Simulation summary

crystal, symmetry, functional, result
Ta2HfC3, P-3m1, PBEsol, conventional cell volume 68.00 Å³; number of atoms in the cell 6
SiBiTe3, R-3, SCAN+rVV10, "volume of the unit cell (hexagonal axes, Z = 6) 1002 Å³"
Cu2Rh, P-62m, r2SCAN, conventional cell volume (Z = 3) 114.2 Å³
Nb3VCrN5, R3m, PBEsol, unit cell volume (hexagonal axes) 290.7 Å³; number of formula units Z 3
Pd3Fe5Pt2, P2/m, HSE06, cell volume V 142.8 Å³; number of atoms in the cell 10
ZnTiSc2N, P4/mmm, PET-OMat-S (machine-learned potential), unit cell volume 79.72 Å³; number of formula units Z 1
RhCuAl2, Cmme, r2SCAN, unit-cell volume (Z = 4) 210.9 Å³
CdZnSeS, R3m, r2SCAN, volume of the conventional unit cell (hexagonal axes) 287.5 Å³; number of formula units Z 3